Calculated properties

With r²SCAN, we obtain for rhombohedral Ag2C2CaO6(0001) (space group R-3) (top layer Ag, then CO3) a filled surface-state level above Ev of 0.31 eV and a half the trace of the surface stress tensor (tensile positive) of -1.3 N/m.

With r²SCAN, we obtain for tetragonal Ge2O7Y2(100) (top layer O (out of YGeO2), then a half layer of O, a half layer of O, YGeO (out of YGeO2) and Y) a filled surface-state level above Ev of 1.25 eV and a half the trace of the surface stress tensor (tensile positive) of 2.5 N/m.

With r²SCAN+rVV10, we obtain for monoclinic KHC2O4(10-2) (space group P21/c) (top layer K, then HCO3) a filled surface-state level above Ev of 0.15 eV and a half the trace of the surface stress tensor (tensile positive) of -0.1 N/m.

Calculations on the (110) surface of cubic perovskite KMnF3 (space group Pm-3m) (ending in half a plane of F over KMnF) with r²SCAN+U yield a filled surface-state level above Ev of 0.18 eV, an offset of the empty surface band minimum below the bulk CBM of 0.12 eV and a half the trace of the surface stress tensor (tensile positive) of 0.5 N/m.